Calculated properties

r2SCAN+rVV10 predicts that orthorhombic Cs₃PaSe₄ (Pnma) (no spin) has a calculated density of 4.62 g cm⁻³ and a cohesion energy of 3.94 eV atom⁻¹.
DFT (r2SCAN) predicts that hexagonal HgCd (P6/mmm) has a calculated density of 10.33 g cm⁻³, an energy relative to the most stable decomposition products of 33 meV atom⁻¹, a cohesion energy of 0.74 eV atom⁻¹ and a density of states at the Fermi level of 0.29 per eV per atom.
DFT (PBEsol) gives orthorhombic NaLiS (Imm2) a calculated density of 1.769 g cm⁻³, an avg. NN distance r_NN of 2.663 Å, an average bond length from Li to its 4 closest atoms of 2.664 Å and an average bond length from Na to its 4 closest atoms of 2.664 Å.
r2SCAN+rVV10 predicts that cubic ZrSnF₆ (Fm3̄m) has a calculated density of 3.16 g cm⁻³, an energy relative to the most stable decomposition products of 125 meV atom⁻¹ and a cohesion energy of 5.20 eV atom⁻¹. In experiments on ZrSnF6 (phase not stated), the density is 4.21 g/cm³ (298 K).